* Zr2Sb (I4/mmm, No. 139): isotropic Eliashberg theory in PBEsol superconducting temperature by isotropic Eliashberg theory 1.6 K
* GaTeF (Cmce, No. 64): r2SCAN+rVV10 net magnetic moment 0.00 μB per atom
* BiTeF (R-3m): r2SCAN+rVV10 density 7.43 g/cm³, energy above competing phases 83 meV/atom, cohesive energy 3.23 eV/atom
* Ba2NiCoO6 (Pmma, No. 51): r²SCAN volume 13.1 Å³ per atom